NiCoF6 [P-1] by r2SCAN+U fit to orders, mean field -> Curie temperature TC in the mean-field approximation (energy-mapping method) 346 K